Computed values

r2SCAN+rVV10 with HSE06 band edges run on LaOF(100) grown on Ca2SnO4(010) finished: barrier height for holes going from LaOF to Ca2SnO4 = 0.60 eV, barrier height for electrons going from Ca2SnO4 to LaOF = 2.52 eV
r2SCAN+rVV10 with HSE06 band edges run on R-3m MgAl2Se4(0001) on I222 Ag2BaSnS4(010) finished: barrier height for holes going from MgAl2Se4 to Ag2BaSnS4 = -0.25 eV, barrier height for electrons going from Ag2BaSnS4 to MgAl2Se4 = 0.39 eV
r2SCAN+rVV10 with HSE06 band edges run on Pca21 ZrO2(110) on F-43m InP(110) finished: barrier height for holes going from ZrO2 to InP = -2.86 eV, barrier height for electrons going from InP to ZrO2 = 1.26 eV
r2SCAN+rVV10 with HSE06 band edges run on BaAl2O4(0001) grown on WSe2(0001) finished: barrier height for holes going from BaAl2O4 to WSe2 = -1.45 eV, barrier height for electrons going from WSe2 to BaAl2O4 = 2.77 eV
r2SCAN+rVV10 with HSE06 band edges run on tetragonal GeO2(100) grown on MgF2(101) finished: barrier height for holes going from GeO2 to MgF2 = 2.30 eV, barrier height for electrons going from MgF2 to GeO2 = -3.59 eV
r2SCAN+rVV10 with HSE06 band edges run on Pm-3m SrTiO3(100) on I4/mmm Sr2TiO4(001) finished: barrier height for holes going from SrTiO3 to Sr2TiO4 = 0.320 eV, barrier height for electrons going from Sr2TiO4 to SrTiO3 = 0.121 eV
r2SCAN+rVV10 with HSE06 band edges run on TiO2(112) (I41/amd) grown on GaAs(110) finished: barrier height for holes going from TiO2 to GaAs = -3.42 eV, barrier height for electrons going from GaAs to TiO2 = -1.13 eV
r2SCAN+rVV10 with HSE06 band edges run on CuCl(110) grown on Al4CO4(110) finished: barrier height for holes going from CuCl to Al4CO4 = 1.46 eV, barrier height for electrons going from Al4CO4 to CuCl = -1.39 eV
r2SCAN+rVV10 with HSE06 band edges run on Pm-3m RbAu(110) on Pnma LaScO3(100) finished: barrier height for holes going from RbAu to LaScO3 = 2.89 eV, barrier height for electrons going from LaScO3 to RbAu = -2.77 eV
r2SCAN+rVV10 with HSE06 band edges run on ZnO(10-10) grown on SiC(111)B (F-43m) finished: barrier height for holes going from ZnO to SiC = -2.28 eV, barrier height for electrons going from SiC to ZnO = -1.98 eV; vs expt.: the interface of SiC with ZnO: conduction band offset 1.5 eV (in size, film, on 4H-SiC, type-II); the interface of SiC with ZnO (wurtzite): valence band offset 1.38 eV (in size, film, on 6H-SiC, type-II, XPS)
r2SCAN+rVV10 run on InAs(100) grown on cubic CuI(100), fit 2 (remark: not checked against measurements) finished: barrier height for holes going from InAs to CuI = -0.79 eV, barrier height for electrons going from CuI to InAs = -2.29 eV
r2SCAN+rVV10 with HSE06 band edges run on InGaAs2(100) [zincblende (110)] grown on CdSnAs2(110) (remark: not checked against measurements) finished: barrier height for holes going from InGaAs2 to CdSnAs2 = -0.02 eV, barrier height for electrons going from CdSnAs2 to InGaAs2 = 0.35 eV
r2SCAN+rVV10 with HSE06 band edges run on YVO4(100) grown on RbNdS2(0001) (remark: 4f levels left out) finished: barrier height for holes going from YVO4 to RbNdS2 = -3.83 eV, barrier height for electrons going from RbNdS2 to YVO4 = -2.45 eV
r2SCAN+rVV10 with dielectric-dependent hybrid r2SCAN band edges run on AlGaAs2(112) [zincblende (110)] grown on ZnGeAs2(110), fit 2 (remark: not checked against measurements) finished: barrier height for holes going from AlGaAs2 to ZnGeAs2 = -0.42 eV, barrier height for electrons going from ZnGeAs2 to AlGaAs2 = 0.46 eV
r2SCAN+rVV10 with HSE06 band edges run on PbO(100) grown on MgF2(101) finished: barrier height for holes going from PbO to MgF2 = 4.73 eV, barrier height for electrons going from MgF2 to PbO = -2.00 eV
r2SCAN+rVV10 with HSE06 band edges run on HfS2(0001) grown on Rb2PtS2(011) finished: barrier height for holes going from HfS2 to Rb2PtS2 = -0.90 eV, barrier height for electrons going from Rb2PtS2 to HfS2 = -1.46 eV
r2SCAN+rVV10 with HSE06 band edges run on C2/c GdNbO4(110) on Pbcn AlTaO4(010) (remark: 4f levels left out) finished: barrier height for holes going from GdNbO4 to AlTaO4 = -0.410 eV, barrier height for electrons going from AlTaO4 to GdNbO4 = -0.206 eV
r2SCAN+rVV10 with HSE06 band edges run on Fm-3m Na2O(110) on P21/c Sr2B2O5(001) finished: barrier height for holes going from Na2O to Sr2B2O5 = 1.15 eV, barrier height for electrons going from Sr2B2O5 to Na2O = -1.42 eV
r2SCAN+rVV10 with HSE06 band edges run on R-3c RhF3(01-12) on P2/c InTaO4(010) finished: barrier height for holes going from RhF3 to InTaO4 = -0.0810 eV, barrier height for electrons going from InTaO4 to RhF3 = -2.24 eV
r2SCAN+rVV10 with HSE06 band edges run on NdAlO3(0001) grown on B6O(0001) (remark: 4f levels left out) finished: barrier height for holes going from NdAlO3 to B6O = -1.17 eV, barrier height for electrons going from B6O to NdAlO3 = 1.70 eV
r2SCAN+rVV10 with HSE06 band edges run on cubic CuI(110) grown on CuGaSe2(101) finished: barrier height for holes going from CuI to CuGaSe2 = 0.263 eV, barrier height for electrons going from CuGaSe2 to CuI = 1.45 eV
r2SCAN+rVV10 with HSE06 band edges run on SiC(110) (F-43m) grown on BaCu2Se2(001) finished: barrier height for holes going from SiC to BaCu2Se2 = -0.77 eV, barrier height for electrons going from BaCu2Se2 to SiC = -0.24 eV
r2SCAN+rVV10 with HSE06 band edges run on In2O3(100) grown on MgPdF6(01-12) finished: barrier height for holes going from In2O3 to MgPdF6 = 1.83 eV, barrier height for electrons going from MgPdF6 to In2O3 = 0.20 eV
r2SCAN+rVV10 with HSE06 band edges run on ZnSnF6(01-12) grown on Ca2SnO4(010) finished: barrier height for holes going from ZnSnF6 to Ca2SnO4 = -2.14 eV, barrier height for electrons going from Ca2SnO4 to ZnSnF6 = -0.289 eV
r2SCAN+rVV10 with HSE06 band edges run on MgSe2(100) grown on ε-GaSe(0001) finished: barrier height for holes going from MgSe2 to GaSe = -0.40 eV, barrier height for electrons going from GaSe to MgSe2 = 0.49 eV
r2SCAN+rVV10 with HSE06 band edges run on InSb(110) grown on BAsO4(100) finished: barrier height for holes going from InSb to BAsO4 = 6.53 eV
r2SCAN+rVV10 with HSE06 band edges run on PbTi3O7(001) grown on Al6Ge5(11-20) finished: barrier height for holes going from PbTi3O7 to Al6Ge5 = -2.24 eV, barrier height for electrons going from Al6Ge5 to PbTi3O7 = 0.236 eV
r2SCAN+rVV10 with HSE06 band edges run on P63/mmc WSe2(0001) on P63/mmc MoSe2(0001) finished: barrier height for holes going from WSe2 to MoSe2 = 0.17 eV, barrier height for electrons going from MoSe2 to WSe2 = 0.18 eV; vs expt.: the interface of WSe2 with MoSe2: valence band offset 0.3 eV (WSe2's edge is the higher, approximate value, stacked monolayer heterobilayer)
r2SCAN+rVV10 with HSE06 band edges run on InS(010) grown on TiO2(100) (P42/mnm) finished: barrier height for holes going from InS to TiO2 = 2.04 eV, barrier height for electrons going from TiO2 to InS = 0.549 eV
r2SCAN+rVV10 with HSE06 band edges run on GaSe(0001) (P63/mmc) grown on MgAl2C2(0001) finished: barrier height for holes going from GaSe to MgAl2C2 = -1.08 eV, barrier height for electrons going from MgAl2C2 to GaSe = -1.81 eV
r2SCAN+rVV10 with HSE06 band edges run on CuBSe2(101) grown on InGaP2(112) [zincblende (110)] finished: barrier height for holes going from CuBSe2 to InGaP2 = 0.22 eV, barrier height for electrons going from InGaP2 to CuBSe2 = 0.79 eV
r2SCAN+rVV10 with HSE06 band edges run on trigonal GeO2(10-10) grown on BaTiSi3O9(11-20) finished: barrier height for holes going from GeO2 to BaTiSi3O9 = -0.52 eV, barrier height for electrons going from BaTiSi3O9 to GeO2 = -0.16 eV